DFT results

YCuTeS [R-3m] by r2SCAN => electron effective mass mn* (density of states) 2.4 m0, CB effective density of states at 300 K 9.2e+19 per cm³, energy difference between the first and second conduction bands 0.41 eV, hole effective mass 0.74 m0, valence-band density-of-states effective mass 2.4 m0, effective DOS Nv (T = 300 K) 9.1e+19 per cm³
BiSc(BO3)2 [R-3] by G0W0 from r²SCAN (with r²SCAN's spin-orbit coupling added) => calculated lowest direct energy gap at the G0W0 level including spin–orbit interaction 5.47 eV, calculated difference between the direct and fundamental band gaps (G0W0+SOC) 0.27 eV
A15 Nb3Te(110) on top of cubic TiCoSb(110) by r²SCAN+rVV10 (remark: this method failed a lab check: work of separation) => work of separation W_sep 3.61 J/m^2
YRh3In2 [P-3m1] by r2SCAN => shear modulus μ 60.9 GPa, Young's modulus 161 GPa, negative ratio of transverse to axial strain 0.32, calculated density 9.94 g/cm3, bulk modulus B 150 GPa, universal anisotropy index A^U 0.28
Pd4Pt3Au2 [C2/m] by r2SCAN => magnetization 0.17 T, spin polarization at the Fermi level -39 %
Ti2WGe2 [P4/mbm] by r2SCAN => CIELAB lightness 75, colour parameter a* 0.00, CIE 1976 b* coordinate 1, CIELAB chroma C* 1
Ga4AlAs3N2 [C2], at 16 GPa by PET-OMAD-S (machine-learned potential) => min. optical phonon freq. at Γ (imag. as negative) 101.2 cm-1
Sr2(NO3)(OH)3 [P-62m], O self-interstitial (O_i), in equilibrium with the host's decomposition products by r²SCAN with HSE06 band edges => defect formation energy of the +2 charge state for EF at the valence band edge 1.33 eV, defect formation energy of the +1 charge state for EF at the valence band edge 0.77 eV, defect formation energy of the 0 charge state for EF at the valence band edge 1.83 eV, defect formation energy of the -1 charge state for EF at the valence band edge 5.62 eV, defect formation energy of the -2 charge state for EF at the valence band edge 8.75 eV
Ca4Bi6O13 [Amm2] by r2SCAN => largest component of the Pockels tensor 5.83 pm/V, max. electro-optic FOM (n³r) 67.8 pm/V, max. EO figure of merit n³r/εr (εr parallel to the field) 1.65 pm/V
ordered Ga0.25Al0.75N [Cm], Al 2p3/2 by HSE06 => binding energy relative to the valence band maximum 70.96 eV
Li15Nb16O48 [R3] by r2SCAN => net spin moment 0.01 μB per atom
Li2HgSnTe4 [I-42m] by strained cells' levels (r²SCAN, without spin-orbit coupling) => hole deformation potential 1.2 eV